CuGaGeTe4 (space group #82) by QSGW => smallest direct gap from quasiparticle self-consistent GW 1.39 eV